DFT results

Rh3ScSi2 [Imma, No. 74]; r2SCAN; ⟨ε_2^inter⟩ (800–2500 nm) 35
Sn4Y3Ca3 [Amm2, No. 38]; r2SCAN; ⟨ε_2^inter⟩ (800–2500 nm) 20